Compound  Symmetry  Theory  Result
Dy3Fe6Ga2  Im-3m  GGA-PBE  cell volume V 722.0 Å³; number of formula units Z 4
In4AlNAs4  Cm  SevenNet-l3i5 (machine-learned potential)  cell volume V (20 atoms) 488.5 Å³; volume per atom 24.42 Å³